When Ru2Co in P-62m is calculated with r2SCAN (remark: doubtful), the Drude plasma energy (in the basal plane) is 4.175 eV.